DFT results

Crystal  Space group  Theory  Remark  Result
U$_{2}$PtSi$_{2}$  C2/m  r2SCAN  -  volume of the conventional unit cell 380.4 Å³; number of formula units Z 4; volume per atom 19.02 Å³
RbMgInBi$_{2}$  I-4m2  r²SCAN+rVV10  -  volume of the conventional unit cell 342.1 Å³; number of atoms in the cell 10
Mo2CoGe  F-43m  r2SCAN  -  volume of the conventional unit cell (16 atoms) 226.2 Å³; volume per atom 14.14 Å³
CsLiTeSe  P3m1  r2SCAN  -  volume of the conventional unit cell 147.3 Å³; number of formula units Z 1; volume per atom 36.82 Å³
Ru4Te5Se3  R3  PBEsol  -  volume of the conventional unit cell (hexagonal axes, 36 atoms) 719.8 Å³; volume per atom 20.00 Å³
K$_{2}$Ba$_{4}$S$_{5}$  P2/m  r²SCAN+rVV10  -  volume of the conventional unit cell (11 atoms) 394.8 Å³
majindeite (Mg$_{2}$Mo$_{3}$O$_{8}$)  -  HSE06  doubtful: the cells may differ in a second way, such as a distortion that only some of them made, so their differences needn't come from the stated change  volume of the conventional unit cell 293.7 Å³; number of atoms in the cell 26; volume per atom 11.30 Å³
TiW$_{3}$  P2/m  PBE  -  volume of the conventional unit cell (Z = 1) 64.30 Å³
LiBO2  I-42d  r2SCAN  -  volume of the conventional unit cell (16 atoms) 114.1 Å³
AgZnPS2O2  C2  HSE06  -  volume of the conventional unit cell (14 atoms) 256.6 Å³
Sr$_{2}$RuH$_{6}$  Fm-3m  LDA  -  volume of the conventional unit cell 413.8 Å³; number of formula units Z 4
NaReN$_{2}$  P-6m2  r2SCAN  -  volume of the conventional unit cell 41.92 Å³; number of formula units Z 1; volume per atom 10.48 Å³
UIr$_{2}$As$_{2}$  P4/nmm  r2SCAN  -  volume of the conventional unit cell (Z = 2) 180.6 Å³
Hg$_{2}$SSe  Amm2  rVV10  -  volume of the conventional unit cell 198.8 Å³; number of formula units Z 2
SrCuZnGe$_{2}$  I-4m2  PBEsol  -  volume of the conventional unit cell 186.1 Å³; number of atoms in the cell 10
DyMg$_{7}$  Cmcm  PBE  -  volume of the conventional unit cell (Z = 4) 768.6 Å³
Cr$_{2}$O$_{5}$  C2/c  r²SCAN+U  -  volume of the conventional unit cell (28 atoms) 267.7 Å³; volume per atom 9.560 Å³
MoNi$_{2}$  I4/mmm  MACE-MPA-0 (machine-learned potential)  -  volume of the conventional unit cell 74.86 Å³; number of atoms in the cell 6
Sb2V2P3Cl3  Pmm2  PBEsol  -  volume of the conventional unit cell 215.3 Å³; number of atoms in the cell 10
Ta$_{4}$NiAl  I422  MACE-MPA-0 (machine-learned potential)  -  volume of the conventional unit cell (Z = 2) 198.4 Å³
Zr$_{2}$VTe$_{6}$  C2/m  rVV10  -  volume of the conventional unit cell 538.0 Å³; number of formula units Z 2
MgY$_{2}$S$_{3}$  P-3m1  TM  -  volume of the conventional unit cell 118.7 Å³; number of formula units Z 1
Hf$_{5}$Zr$_{2}$N$_{7}$  C2/m  PBE  -  volume of the conventional unit cell 331.8 Å³; number of formula units Z 2
Ir$_{2}$BeAl  Fm-3m  r2SCAN  -  volume of the conventional unit cell (16 atoms) 195.4 Å³